First-principles data

- iron rhodium oxide (Fe$_{3}$RhO$_{6}$) (Pna2$_{1}$): r²SCAN+U volume of the conventional unit cell 431.6 Å³, number of atoms in the cell 40, volume per atom 10.79 Å³
- PbSi$_{3}$Te$_{4}$ (Pm$\bar{3}$m): r²SCAN+rVV10 volume of the conventional unit cell (Z = 1) 216.9 Å³, volume per atom 27.11 Å³